Calculations on FeH3 in Pm-3m with GGA-PBEsol (remark: other calculations of this phase find no net moment) yield a net magnetic moment of 0.59 μB per formula unit.
Calculations on Sc2Ag3Sb3 in Im-3m, no. 229 with r2SCAN+rVV10 yield a net magnetic moment of 0.00 μB/formula unit.
Calculations on MgMnO2 in R-3m, no. 166 with r2SCAN+U yield a net magnetic moment of 0.00 μB/formula unit.
With r²SCAN, we obtain for CaAgTiNbO6 in R3, no. 146 a net magnetic moment of 0.00 μB/formula unit.
Calculations on CdIr2Te4 in Fd-3m, no. 227 with r²SCAN yield a net moment per formula unit of 0.00 μB.
Calculations on Ir2CoAl2 in I4/mmm, no. 139 with HSE (remark: another spin order may be lower) yield a magnetic moment per formula unit of 3.53 μB.
With GGA-PBE, we obtain for MgXeF4 in P4/mmm, no. 123 a net moment of 0.00 μB/formula unit.
With GGA-PBE, we obtain for YNi9Cd2 in P6_3/mmc, no. 194 (remark: another spin order may be lower) a net magnetic moment of 3.08 μB per formula unit.
Calculations on BaCr2F12 in R-3, no. 148 with r2SCAN+U (remark: the magnetic order is undecided) yield a total spin moment of 2.00 μB per formula unit.
With GGA-PBE, we obtain for Cs4LiSiO4 in I-4, no. 82 a total magnetic moment of 0.00 μB per formula unit.
With GGA-PBEsol, we obtain for Mn3Ru2CoAs3 in Amm2 a total magnetic moment of 10.98 μB per formula unit.
Calculations on Fe4CoPd in Pm, no. 6 with PW91 (remark: another spin order may be lower) yield a total spin moment of 12.28 μB/formula unit.
With r2SCAN+U, we obtain for kusachiite (bismuth cuprate) a net magnetic moment per formula unit of 0.00 μB.
Calculations on InSe in I-4 with vdW-DF3-opt2 yield a total spin moment of 0.00 μB/formula unit.
With GGA-PBE, we obtain for Zr3Ta2Si3 in P6_3/mcm, no. 193 a magnetic moment of 0.00 μB per formula unit.
Calculations on ThMn26Co27 in Pm-3m, no. 221 with r²SCAN yield a net magnetic moment of 111.00 μB/formula unit.
Calculations on YbPdGa2 in Cmcm with r²SCAN yield a net moment per formula unit of 0.00 μB.
With r²SCAN, we obtain for CaZr4Se8 in R-3m, no. 166 a total magnetic moment of 0.00 μB/formula unit.
Calculations on zircon-type AmSiO4 with r²SCAN (remark: the magnetic order is undecided) yield a total magnetic moment of 5.00 μB per formula unit.
Calculations on TlAgMgCdSe4 in P3m1, no. 156 with r²SCAN yield a total spin moment of 0.00 μB/formula unit.
With r2SCAN+rVV10, we obtain for tuite (tricalcium orthophosphate) a total spin moment of 0.00 μB/formula unit.
With r²SCAN, we obtain for RuW23N48 in C222, no. 21 a net moment per formula unit of 0.00 μB.
Calculations on Co2Ir in I4/mcm, no. 140 with MS-PBEl (remark: another spin order may be lower) yield a magnetic moment per formula unit of 4.11 μB.
With GGA-PBE, we obtain for FePtPdNi in Pmmm, no. 47 a magnetic moment of 4.69 μB/formula unit.